With r²SCAN+rVV10, we obtain for triclinic KAgAuBr6 (space group No. 1) a closest Au–Br contact distance of 2.43 Å, a closest Ag–Br contact distance of 2.52 Å and a closest K–Br contact distance of 3.19 Å.
With PET-MAD-S 1.6 (machine-learned potential), we obtain for monoclinic ordered Ba0.375Sr0.625Sn2 (space group No. 6) a V/N of 34.1 A^3/atom.
With DFT (r2SCAN), we obtain for tetragonal GaHfSbO6 (space group No. 102) an energy offset between the first and second valence bands of 0.30 eV.
With DFT (r2SCAN), we obtain for Y3CrGa3Ge2 (space group P-62m) an avg. Bader charge (Y) of 1.58 e, an avg. Bader charge (Cr) of 0.01 e, an avg. Bader charge (Ga) of -0.56 e and an avg. Bader charge (Ge) of -1.54 e.